{"formula": "titanium niobium nitride TiNbN2", "sg": "No. 123", "xc": "DFT-r2SCAN", "unit cell volume (Z = 1) [Å³]": 40.73}
{"formula": "corundum-type Ga2O3", "xc": "DFT-HSE06", "unit cell volume (hexagonal axes, Z = 6) [Å³]": 288.9}
{"formula": "barium iridium zinc selenide Ba2IrZnSe6", "sg": "No. 225", "xc": "SCAN+rVV10", "unit cell volume [Å³]": 1007, "number of atoms in the cell": 40}
{"formula": "monoclinic Y2O3", "sg": "No. 12", "xc": "MS1", "unit cell volume (Z = 6) [Å³]": 415.9}
{"formula": "calcium lead tin telluride CaPbSn2Te4", "sg": "No. 10", "xc": "DFT-r2SCAN", "unit cell volume (Z = 1) [Å³]": 266.5}
{"formula": "yttrium manganese iron oxide Y2MnFeO6", "sg": "No. 14", "xc": "r2SCAN+U", "unit cell volume (Z = 2) [Å³]": 226.0}
{"formula": "LiZn2BO4", "sg": "No. 121", "xc": "DFT-r2SCAN", "unit cell volume (Z = 2) [Å³]": 152.0}
{"formula": "potassium copper sulfide KCuS", "sg": "No. 63", "xc": "PET-MAD-S 1.6 (machine-learned potential)", "unit cell volume [Å³]": 258.5, "number of formula units Z": 4}
{"formula": "CaPdCu4", "sg": "F-43m", "xc": "DFT-r2SCAN", "unit cell volume (24 atoms) [Å³]": 344.9, "volume per atom [Å³]": 14.37}
{"formula": "Co3Pd", "sg": "R-3m", "xc": "EAM (force field)", "unit cell volume (hexagonal axes, 12 atoms) [Å³]": 147.4, "volume per atom [Å³]": 12.28}
{"formula": "Ba3La5Ga12 intermetallic", "sg": "No. 187", "xc": "r2SCAN+rVV10", "unit cell volume (Z = 1) [Å³]": 560.2, "volume per atom [Å³]": 28.01}
{"formula": "Cs2HgSn intermetallic", "sg": "No. 152", "xc": "DFT-r2SCAN", "unit cell volume (Z = 3) [Å³]": 623.5}
{"formula": "GeSiCSn", "sg": "No. 156", "xc": "DFT (LDA)", "unit cell volume [Å³]": 70.69, "number of atoms in the cell": 4}
{"formula": "MoRu3Al2 intermetallic", "sg": "No. 65", "xc": "MACE-MPA-0 (machine-learned potential)", "unit cell volume [Å³]": 339.3, "number of atoms in the cell": 24, "volume per atom [Å³]": 14.14}
{"formula": "ZnGa2 intermetallic", "sg": "No. 140", "xc": "DFT-PBE", "unit cell volume (Z = 4) [Å³]": 215.6}
{"formula": "Nb4CrRu3", "sg": "P4/mmm", "xc": "DFT-r2SCAN", "unit cell volume (Z = 1) [Å³]": 123.9, "volume per atom [Å³]": 15.49}
{"formula": "In5AlP6", "sg": "R3", "xc": "PBE0", "unit cell volume (hexagonal axes, 36 atoms) [Å³]": 887.4}
{"formula": "Nb5Mo4 intermetallic", "sg": "No. 139", "xc": "DFT-r2SCAN", "unit cell volume (18 atoms) [Å³]": 302.6}
{"formula": "MgGeTeO6", "sg": "P312", "xc": "DFT-PBEsol", "unit cell volume [Å³]": 98.20, "number of atoms in the cell": 9}
{"formula": "In2Sb2Te3Se3", "sg": "Pm", "xc": "BEEF-vdW", "unit cell volume [Å³]": 319.6, "number of formula units Z": 1}
{"formula": "In3GaP3As", "sg": "P1", "xc": "DFT-r2SCAN", "unit cell volume [Å³]": 199.8, "number of formula units Z": 1}
{"formula": "Fe2Ru9Au intermetallic", "sg": "No. 123", "xc": "PET-OMat-S (machine-learned potential)", "unit cell volume [Å³]": 163.4, "number of atoms in the cell": 12}
{"formula": "Sc2SiI2", "sg": "R-3m", "xc": "optB86b-vdW", "unit cell volume (hexagonal axes, 15 atoms) [Å³]": 413.4}
{"formula": "gallium aluminum antimonide GaAl2Sb3", "sg": "No. 156", "xc": "DFT-PBE", "unit cell volume (6 atoms) [Å³]": 181.0, "volume per atom [Å³]": 30.17}